First-principles data

Calculations on Nb2HfScC4 in R3m with DFT (r2SCAN) yield a ρλ product along the least favorable axis of 18.4 ×10⁻¹⁶ Ω m². With DFT (r2SCAN), we obtain for In5Rh3La2 in Cmc21 a ρλ product along the least favorable axis of 62.7 ×10⁻¹⁶ Ω m². Calculations on CaAu2Si in Cmcm with DFT (r2SCAN) yield a ρλ product along the least favorable axis of 30.6 ×10⁻¹⁶ Ω m². With DFT (r2SCAN), we obtain for Fe4V5P4 in I4/m a ρλ product along the least favorable axis of 25.1 ×10⁻¹⁶ Ω m² and a transport spin polarisation of -58 %. With DFT (r2SCAN), we obtain for Zn2Ni7Ca3 in R-3m a ρλ product along the least favorable axis of 21.0 ×10⁻¹⁶ Ω m². With DFT (r2SCAN), we obtain for YNiRu2Ga4 in R-3m a ρλ product along the least favorable axis of 26.2 ×10⁻¹⁶ Ω m². Calculations on In4Ti8CN3 in P-3m1 with DFT (r2SCAN) yield a ρλ product along the least favorable axis of 59.6 ×10⁻¹⁶ Ω m². With DFT (r2SCAN), we obtain for Ni2Ba2Sb2N in C2/m a ρλ product along the least favorable axis of 88.1 ×10⁻¹⁶ Ω m² and a transport spin polarisation of 20 %. With DFT (r2SCAN), we obtain for SnPtYb in P-62m a ρλ product along the least favorable axis of 17.8 ×10⁻¹⁶ Ω m². Calculations on CaLa2Ru6P6 in Immm with DFT (r2SCAN) yield a ρλ product along the least favorable axis of 34.3 ×10⁻¹⁶ Ω m². With DFT (r2SCAN), we obtain for Co2ZrY2 in P4/mbm a ρλ product along the least favorable axis of 25.4 ×10⁻¹⁶ Ω m². With DFT (r2SCAN), we obtain for Ga2In2Ba3 in C2/m a ρλ product along the least favorable axis of 129 ×10⁻¹⁶ Ω m². Calculations on Al2Au3Mg3 in P63/mcm with DFT (r2SCAN) yield a ρλ product along the least favorable axis of 16.3 ×10⁻¹⁶ Ω m². With r²SCAN+U, we obtain for Co3Ag5F12 in P-62m a ρλ product along the least favorable axis of 237 ×10⁻¹⁶ Ω m² and a transport spin polarisation of -99 %. With DFT (r2SCAN), we obtain for Y6NSe3S2 in C2/m a ρλ product along the least favorable axis of 46.1 ×10⁻¹⁶ Ω m². Calculations on Ba6GaBr5 in C2/m with r²SCAN+rVV10 yield a ρλ product along the least favorable axis of 37.1 ×10⁻¹⁶ Ω m². With DFT (r2SCAN), we obtain for Ga2Au4Ca in I4/mmm a ρλ product along the least favorable axis of 17.9 ×10⁻¹⁶ Ω m². Calculations on Sm2Pt3Ge5 in Ibam with DFT (r2SCAN) yield a ρλ product along the least favorable axis of 49.8 ×10⁻¹⁶ Ω m². With DFT (r2SCAN), we obtain for Bi2MnPtO8 in Cmmm a ρλ product along the least favorable axis of 58.3 ×10⁻¹⁶ Ω m². Calculations on Zr3Ge in I-4 with DFT (r2SCAN) yield a ρλ product along the least favorable axis of 35.1 ×10⁻¹⁶ Ω m². Calculations on CoSr2Ge2 in C2/m with DFT (r2SCAN) yield a ρλ product along the least favorable axis of 83.4 ×10⁻¹⁶ Ω m². With DFT (r2SCAN), we obtain for AuSbAs2 in C2/m a ρλ product along the least favorable axis of 17.5 ×10⁻¹⁶ Ω m². With DFT (r2SCAN), we obtain for Sn2ZnMg in P4/mmm a ρλ product along the least favorable axis of 8.75 ×10⁻¹⁶ Ω m². Calculations on Ga2ZnPt2Sr in P-3m1 with DFT (r2SCAN) yield a ρλ product along the least favorable axis of 46.2 ×10⁻¹⁶ Ω m². With DFT (r2SCAN), we obtain for Y10Ga3Sb3 in P-62m a ρλ product along the least favorable axis of 70.5 ×10⁻¹⁶ Ω m² and a transport spin polarisation of 23 %. Calculations on Zn2Rh3Mg in P4/mmm with DFT (r2SCAN) yield a ρλ product along the least favorable axis of 9.65 ×10⁻¹⁶ Ω m². Calculations on Ir3Ba4O10 in P21/c with DFT (r2SCAN) yield a ρλ product along the least favorable axis of 327 ×10⁻¹⁶ Ω m² and a transport spin polarisation of -100 %. With r²SCAN+U, we obtain for NaMn3C4O12 in R32 a ρλ product along the least favorable axis of 87.9 ×10⁻¹⁶ Ω m² and a transport spin polarisation of 100 %. Calculations on Ti2MnCu in P4/mmm with DFT (r2SCAN) yield a ρλ product along the least favorable axis of 8.25 ×10⁻¹⁶ Ω m² and a transport spin polarisation of 41 %. With DFT (r2SCAN), we obtain for CuSc3C4 in Immm a ρλ product along the least favorable axis of 31.2 ×10⁻¹⁶ Ω m². With DFT (r2SCAN), we obtain for GaNiLu in Pnma a ρλ product along the least favorable axis of 25.0 ×10⁻¹⁶ Ω m². With DFT (r2SCAN), we obtain for Ti4ScN6 in Cmcm a ρλ product along the least favorable axis of 89.8 ×10⁻¹⁶ Ω m².